DFT results

Compound  Space group  Case  Theory  Mean of the two principal surface stresses (tension positive) [N/m]
Nb3S6V(0001)  P6322  half a plane of V termination above 3 S  r2SCAN  -0.1